First-principles data

Calculations on lithium at an interstitial site in CoAgO₂ (P6₃/mmc) (in the growth that favours it most) with r²SCAN with HSE06 band edges (remark: further charges may be stable) yield a formation energy with Fermi level at valence band top (charge +1) of 0.90 eV.
With r²SCAN with HSE06 band edges, we obtain for a chlorine substitutional on oxygen in Bi₂Sr₂O₇ (Imma) (site 8h at 0 0.09 0.27, in equilibrium with the phases into which the crystal would decompose) (remark: further charges may be stable) a formation energy with Fermi level at valence band top (charge 0) of 2.00 eV.
Calculations on a zinc self-interstitial in ZnAgNaF₄ (Imma) (in the growth that favours it most) with r²SCAN with HSE06 band edges yield a formation energy with Fermi level at valence band top (charge 0) of 4.89 eV.
Calculations on an oxygen self-interstitial in Bi₂OS₂ (P4/nmm) (in the growth that favours it most) with r²SCAN+rVV10 with HSE06 band edges yield a formation energy with Fermi level at valence band top (charge +2) of 1.64 eV, a formation energy with Fermi level at valence band top (charge +1) of 1.61 eV and a formation energy with Fermi level at valence band top (charge 0) of 1.56 eV.
With r²SCAN with HSE06 band edges, we obtain for an yttrium self-interstitial in 2H-CuYO₂ (in the growth that favours it most) a formation energy with Fermi level at valence band top (charge +3) of 0.98 eV, a formation energy with Fermi level at valence band top (charge +2) of 2.64 eV, a formation energy with Fermi level at valence band top (charge +1) of 4.67 eV and a formation energy with Fermi level at valence band top (charge 0) of 7.13 eV.
With r²SCAN+rVV10 with HSE06 band edges, we obtain for a fluorine substitutional on tellurium in Ga₃CuAs₂Te₂ (P-4m2) (in the growth that favours it most) (remark: further charges may be stable) a formation energy with Fermi level at valence band top (charge +1) of 1.62 eV, a formation energy with Fermi level at valence band top (charge -1) of 2.81 eV, a formation energy with Fermi level at valence band top (charge -2) of 3.82 eV and a formation energy with Fermi level at valence band top (charge -3) of 5.02 eV.
Calculations on antimony on the arsenic site in stibioclaudetite (SbAsO₃) (P2₁/c) (in the growth that favours it most) with r²SCAN+rVV10 with HSE06 band edges yield a formation energy with Fermi level at valence band top (charge 0) of 0.21 eV, a formation energy with Fermi level at valence band top (charge -1) of 4.46 eV, a formation energy with Fermi level at valence band top (charge -3) of 12.07 eV and a formation energy with Fermi level at valence band top (charge -4) of 17.01 eV.
Calculations on a vacant titanium site in TiZrPb₂O₆ (P4mm) (in the growth that favours it most) with r²SCAN with HSE06 band edges (remark: further charges may be stable) yield a formation energy with Fermi level at valence band top (charge -2) of 7.12 eV and a formation energy with Fermi level at valence band top (charge -4) of 8.42 eV.
With r²SCAN+rVV10 with HSE06 band edges, we obtain for a strontium substitutional on potassium in K₂TeI₆ (P2₁/c) (in equilibrium with the phases into which the crystal would decompose) (remark: further charges may be stable) a formation energy with Fermi level at valence band top (charge +1) of -0.71 eV, a formation energy with Fermi level at valence band top (charge 0) of 0.67 eV and a formation energy with Fermi level at valence band top (charge -1) of 2.97 eV.
Calculations on Ho on Ca's site in Ca2GeO4 (Pnma) (site 4c at 0.22 0.25 0.49, in the growth that favours it most) with r²SCAN with HSE06 band edges (remark: further charges may be stable) yield a formation energy with Fermi level at valence band top (charge +1) of -3.42 eV and a formation energy with Fermi level at valence band top (charge -1) of 6.91 eV.
With r²SCAN+rVV10 with HSE06 band edges, we obtain for hydrogen at an interstitial site in SbPO₄ (P2₁/m) (in the growth that favours it most) a formation energy with Fermi level at valence band top (charge +1) of -1.34 eV, a formation energy with Fermi level at valence band top (charge 0) of 2.92 eV and a formation energy with Fermi level at valence band top (charge -1) of 5.28 eV.
Calculations on copper on the strontium site in Cu₂SrGeSe₄ (Ama2) (in the growth that favours it most) with r²SCAN with HSE06 band edges yield a formation energy with Fermi level at valence band top (charge 0) of 1.76 eV, a formation energy with Fermi level at valence band top (charge -1) of 1.85 eV and a formation energy with Fermi level at valence band top (charge -3) of 5.55 eV.
With r²SCAN+rVV10 with HSE06 band edges, we obtain for magnesium on the zinc site in ZnHgMg₂Se₄ (I-42m) (in the growth that favours it most) a formation energy with Fermi level at valence band top (charge +2) of 0.33 eV and a formation energy with Fermi level at valence band top (charge 0) of 0.01 eV.
Calculations on Ti on Al's site in Al2Si2O7 (C2/m) (in the growth that favours it most) with r²SCAN with HSE06 band edges (remark: The perfect crystal gains by a distortion that a defect or a carrier set off in another calculation, so it is probably unstable at 0 K, and these numbers are for the undistorted form; Its formation energy is below zero at every Fermi level, so either the crystal takes up this defect in bulk, or a competing phase that would limit it isn't listed) yield a formation energy with Fermi level at valence band top (charge +1) of -3.84 eV, a formation energy with Fermi level at valence band top (charge 0) of -0.66 eV, a formation energy with Fermi level at valence band top (charge -1) of 5.08 eV, a formation energy with Fermi level at valence band top (charge -2) of 12.39 eV and a formation energy with Fermi level at valence band top (charge -3) of 18.67 eV.
With r²SCAN+rVV10 with HSE06 band edges, we obtain for Al on Ga's site in Ag2GaAlSe4 (I-4) (in the growth that favours it most) a formation energy with Fermi level at valence band top (charge 0) of -0.02 eV.
Calculations on a vacant cadmium site in Cd₃SeS₂ (Fdd2) (site 16b at 0.01 0.08 0.5, in the growth that favours it most) with r²SCAN+rVV10 with HSE06 band edges (remark: further charges may be stable) yield a formation energy with Fermi level at valence band top (charge +4) of 1.80 eV, a formation energy with Fermi level at valence band top (charge +3) of 1.51 eV, a formation energy with Fermi level at valence band top (charge +2) of 1.35 eV, a formation energy with Fermi level at valence band top (charge 0) of 2.38 eV, a formation energy with Fermi level at valence band top (charge -1) of 2.96 eV and a formation energy with Fermi level at valence band top (charge -2) of 4.05 eV.
With r²SCAN with HSE06 band edges, we obtain for palladium on the lanthanum site in PdZnLa₂O₆ (P2₁/c) (in equilibrium with the phases into which the crystal would decompose) a formation energy with Fermi level at valence band top (charge +3) of 2.22 eV, a formation energy with Fermi level at valence band top (charge +2) of 2.11 eV, a formation energy with Fermi level at valence band top (charge +1) of 1.89 eV, a formation energy with Fermi level at valence band top (charge 0) of 3.22 eV and a formation energy with Fermi level at valence band top (charge -1) of 4.97 eV.
With r²SCAN with HSE06 band edges, we obtain for hydrogen at an interstitial site in TaYBa₂O₆ (Fm-3m) (in the growth that favours it most) (remark: The perfect crystal gains by a distortion that a defect or a carrier set off in another calculation, so it is probably unstable at 0 K, and these numbers are for the undistorted form) a formation energy with Fermi level at valence band top (charge -1) of 6.27 eV.
With r²SCAN with HSE06 band edges, we obtain for a vacant sulfur site in Sr₃B₂S₆ (C2/c) (site 8f at 0.07 0.2 0.93, in the growth that favours it most) a formation energy with Fermi level at valence band top (charge +2) of -0.34 eV, a formation energy with Fermi level at valence band top (charge +1) of 1.28 eV, a formation energy with Fermi level at valence band top (charge 0) of 3.24 eV, a formation energy with Fermi level at valence band top (charge -1) of 6.38 eV and a formation energy with Fermi level at valence band top (charge -2) of 9.98 eV.
Calculations on V on Hf's site in KHfS2F (P21/m) (in the growth that favours it most) with r²SCAN with HSE06 band edges yield a formation energy with Fermi level at valence band top (charge -1) of 2.50 eV and a formation energy with Fermi level at valence band top (charge -2) of 5.21 eV.
With r²SCAN+rVV10 with HSE06 band edges, we obtain for F on S's site in W3Se4S2 (P-6m2) (in the growth that favours it most) (remark: The perfect crystal gains by a distortion that a defect or a carrier set off in another calculation, so it is probably unstable at 0 K, and these numbers are for the undistorted form) a formation energy with Fermi level at valence band top (charge +1) of 1.51 eV, a formation energy with Fermi level at valence band top (charge 0) of 1.87 eV and a formation energy with Fermi level at valence band top (charge -1) of 3.06 eV.
With r²SCAN with HSE06 band edges, we obtain for sulfur on the selenium site in ordered ZnSe₀.₅S₀.₅ (P3m1) (in the growth that favours it most) a formation energy with Fermi level at valence band top (charge 0) of -0.05 eV.
Calculations on a lithium substitutional on mercury in ordered Hg₀.₂₅Zn₀.₇₅Se (Pmn2₁) (in the growth that favours it most) with r²SCAN+rVV10 with HSE06 band edges yield a formation energy with Fermi level at valence band top (charge 0) of 0.80 eV and a formation energy with Fermi level at valence band top (charge -1) of 0.86 eV.
Calculations on a cadmium substitutional on indium in In₃PO₄ (P6₃) (in the growth that favours it most) with r²SCAN with HSE06 band edges (remark: further charges may be stable) yield a formation energy with Fermi level at valence band top (charge 0) of 0.93 eV and a formation energy with Fermi level at valence band top (charge -1) of 1.11 eV.